Calculated properties

Calculations on Ni2IrPt [P4/mmm] with r2SCAN meta-GGA yield a volume of the conventional unit cell of 51.16 Å³ and a number of atoms in the cell of 4.

With WC, we obtain for MgZrPdIn [F-43m] a unit cell volume of 302.3 Å³ and a number of formula units Z of 4.

With GFN1-xTB (tight binding), we obtain for rutile titanium(IV) oxide [P4_2/mnm] a volume of the unit cell of 55.58 Å³, a number of formula units Z of 2 and a volume per atom of 9.263 Å³.

Calculations on Li2CaMgBr6 [R3] with PET-MAD-S 1.6+D3(BJ) (machine-learned potential) yield a unit cell volume (hexagonal axes) of 760.3 Å³ and a number of atoms in the cell of 30.

With r2SCAN meta-GGA, we obtain for Mo3RuB3 [Cmcm] a volume of the conventional unit cell (28 atoms) of 305.2 Å³.

With r²SCAN+rVV10, we obtain for Ca3Pd3(BO3)4 [I-43d] a volume of the conventional unit cell of 1119 Å³ and a number of formula units Z of 4.

Calculations on RbAg2F3 [Immm] with DFT (PBEsol) yield a cell volume of 204.1 Å³, a number of atoms in the cell of 12 and a volume per atom of 17.01 Å³.

With MS2, we obtain for FrCsTeCl6 [F-43m] a conventional cell volume (Z = 4) of 1215 Å³ and a volume per atom of 33.74 Å³.

With CHGNet 0.3.0 (machine-learned potential), we obtain for SiGe [P-6m2] a unit cell volume of 176.3 Å³ and a number of atoms in the cell of 8.

With r²SCAN+rVV10, we obtain for Bi2MoO6 [C2/m] a volume of the unit cell (36 atoms) of 487.4 Å³.

Calculations on FePd2 [Pnma] with PET-OMat-S (machine-learned potential) yield a unit-cell volume (Z = 4) of 174.0 Å³.

Calculations on CsK2Pd4Sn2 [Fmm2] with DFT (PBEsol) yield a volume of the unit cell of 1267 Å³ and a number of atoms in the cell of 36.

Calculations on CuZnSe2 [R3m] with DFT (PBEsol) yield a cell volume V (hexagonal axes) of 252.3 Å³, a number of formula units Z of 3 and a volume per atom of 21.02 Å³.

Calculations on LaOF [F-43m] with DFT (PBEsol) yield a unit cell volume of 184.2 Å³ and a number of formula units Z of 4.

Calculations on fluorite-type nickel disilicide with DFT (PBEsol) yield a volume of the unit cell (Z = 4) of 156.7 Å³.

With DFT (PBEsol), we obtain for Cu2InAlTe4 [I-42m] a cell volume of 450.4 Å³ and a number of atoms in the cell of 16.

With r²SCANh, we obtain for Li2PdO2 [Immm] a volume of the conventional unit cell (Z = 2) of 102.2 Å³.

With EAM (force field), we obtain for Pt5Cu3 [Cmmm] a unit-cell volume (16 atoms) of 214.0 Å³.

With r²SCAN+rVV10, we obtain for ZrAsF [P213] a unit cell volume of 213.7 Å³ and a number of atoms in the cell of 12.

Calculations on Zr2NCl [P-3m1] with r²SCAN+rVV10 yield a unit-cell volume (8 atoms) of 137.4 Å³.

With r2SCAN meta-GGA, we obtain for Y2Sc2CBi2 [I4/mmm] a conventional cell volume of 330.0 Å³ and a number of atoms in the cell of 14.

With MS2, we obtain for AlB2-type tantalum diboride [P6/mmm] a unit cell volume (Z = 1) of 27.16 Å³ and a volume per atom of 9.052 Å³.

Calculations on DyPt2Ge2 [P4/nmm] with r2SCAN meta-GGA yield a unit cell volume of 183.5 Å³ and a number of atoms in the cell of 10.

Calculations on AgBi3O6 [P2/m] with DFT-LDA yield a unit cell volume (10 atoms) of 149.3 Å³.